DFT results

crystal; space group; theory; result
Ba2FeV2O9H; P21/m; r2SCAN+U; "electron density of states mass 30 m_e; effective density of conduction states at 300 K 4e+21 per cm³; distance to the next conduction band of its spin 0.01 eV; hole mass 16 m_e; hole density of states mass 11 m_e; effective density of valence states at 300 K 9.5e+20 per cm³"
VMg14CaO16; Pmmm; r2SCAN+U; "electron density of states mass 0.37 m_e; effective density of conduction states at 300 K 5.6e+18 per cm³; distance to the next conduction band of its spin 1.59 eV; hole mass 35 m_e; hole density of states mass 19 m_e; effective density of valence states at 300 K 2e+21 per cm³"
Be2PbK2F8; R-3m; r2SCAN; "electron density of states mass 3.0 m_e; effective density of conduction states at 300 K 1.3e+20 per cm³; distance to the next conduction band 0.88 eV; hole mass 5.3 m_e; hole density of states mass 15 m_e; effective density of valence states at 300 K 1.5e+21 per cm³"
AlCo5O8; R-3m; r2SCAN+U; "electron density of states mass 2.2 m_e; effective density of conduction states at 300 K 7.9e+19 per cm³; distance to the next conduction band of its spin 0.11 eV; hole mass 7.4 m_e; hole density of states mass 17 m_e; effective density of valence states at 300 K 1.8e+21 per cm³"
Tl2CaO4; Cmcm; r2SCAN; "electron density of states mass 0.21 m_e; effective density of conduction states at 300 K 2.5e+18 per cm³; distance to the next conduction band 2.04 eV; hole mass 1.3 m_e; hole density of states mass 1.3 m_e; effective density of valence states at 300 K 3.8e+19 per cm³"
Sr3AsP; C2/c; r2SCAN+rVV10; "electron density of states mass 0.27 m_e; effective density of conduction states at 300 K 3.5e+18 per cm³; distance to the next conduction band 0.70 eV; hole mass 1.5 m_e; hole density of states mass 1.7 m_e; effective density of valence states at 300 K 5.6e+19 per cm³"
InPb2Br5; P21/c; r2SCAN+rVV10; "electron density of states mass 0.79 m_e; effective density of conduction states at 300 K 1.8e+19 per cm³; distance to the next conduction band 0.07 eV; hole mass 1.0 m_e; hole density of states mass 1.0 m_e; effective density of valence states at 300 K 2.5e+19 per cm³"
ZrCs3OF5; I4mm; r2SCAN; "electron density of states mass 0.49 m_e; effective density of conduction states at 300 K 8.7e+18 per cm³; distance to the next conduction band 0.43 eV; hole mass 2.0 m_e; hole density of states mass 14 m_e; effective density of valence states at 300 K 1.3e+21 per cm³"
samarium dititanate; Fd-3m; r2SCAN; "electron density of states mass 1.7 m_e; effective density of conduction states at 300 K 5.7e+19 per cm³; distance to the next conduction band 0.00 eV; hole mass 1.4 m_e; hole density of states mass 5.8 m_e; effective density of valence states at 300 K 3.5e+20 per cm³"
RbAuS2O8; P-1; r2SCAN; "electron density of states mass 18 m_e; effective density of conduction states at 300 K 1.9e+21 per cm³; distance to the next conduction band 3.20 eV; hole mass 3.5 m_e; hole density of states mass 4.1 m_e; effective density of valence states at 300 K 2.1e+20 per cm³"
Hg2CaK3F9; P-3m1; r2SCAN; "electron density of states mass 0.58 m_e; effective density of conduction states at 300 K 1.1e+19 per cm³; distance to the next conduction band 2.26 eV; hole mass 2.3 m_e; hole density of states mass 10 m_e; effective density of valence states at 300 K 8.5e+20 per cm³"
HPO3; P21/c; r2SCAN+rVV10; "electron density of states mass 0.61 m_e; effective density of conduction states at 300 K 1.2e+19 per cm³; distance to the next conduction band 0.66 eV; hole mass 3.3 m_e; hole density of states mass 11 m_e; effective density of valence states at 300 K 8.6e+20 per cm³"
C11H9N5O6; P-1; r2SCAN+rVV10; "electron density of states mass 6.1 m_e; effective density of conduction states at 300 K 3.8e+20 per cm³; distance to the next conduction band 0.12 eV; hole mass 7.4 m_e; hole density of states mass 8.2 m_e; effective density of valence states at 300 K 5.9e+20 per cm³"
C11H12N2O4S; P-1; r2SCAN+rVV10; "electron density of states mass 2.9 m_e; effective density of conduction states at 300 K 1.2e+20 per cm³; distance to the next conduction band 0.45 eV; hole mass 9.2 m_e; hole density of states mass 7.1 m_e; effective density of valence states at 300 K 4.7e+20 per cm³"
Y5O10Te2Br3; C2/m; r2SCAN; "electron density of states mass 2.4 m_e; effective density of conduction states at 300 K 9.4e+19 per cm³; distance to the next conduction band 0.60 eV; hole mass 3.9 m_e; hole density of states mass 8.1 m_e; effective density of valence states at 300 K 5.7e+20 per cm³"
MoMgCa2O6; C2/m; r2SCAN; "electron density of states mass 2.4 m_e; effective density of conduction states at 300 K 9.3e+19 per cm³; distance to the next conduction band 0.19 eV; hole mass 2.2 m_e; hole density of states mass 3.3 m_e; effective density of valence states at 300 K 1.5e+20 per cm³"